formula & space group & functional & remark & result \\
\hline
Pd$_{2}$AuSn & No. 225 & r²SCAN & - & computed energy gap including spin-orbit interaction 0.00 eV \\
ordered In$_{0.5}$Ga$_{2.5}$As$_{2}$ & No. 160 & r2SCAN + SOC & The undoped crystal's own electrons and holes change the coefficient by 10 μV/K or more up to 10²⁰ per cm³ at 300 K, up to 10²⁰ at 600 K and up to 10²⁰ at 900 K, and the second set's often at heavier doping and lower temperature too. Those values, of which some even have their sign reversed, hang on the overlap, and on giving electrons and holes the same relaxation time. r2SCAN can close a real gap. HSE06 gives these bands no gap & Seebeck coefficient S of the undoped material at room temperature -4 μV/K; Seebeck coefficient S of the undoped material at 900 K -9 μV/K \\